Within r²SCAN+D3(BJ)-ATM, bromine substituting for tellurium (site 2 of 2) in CaIn2Te4 in Cccm (1 out of 16) (remark: doubtful: it includes the strain energy of another functional's geometry) is found to have a substitution energy E_sub of -0.4 eV.
TiAu2Cd in Fm-3m was studied in hybrid DFT (HSE06), where its electronic density of states near the Fermi level (within about 0.2 eV) equals 0.423 states/eV per atom and its average band velocity magnitude at E_F equals 6.140 10⁵ m/s.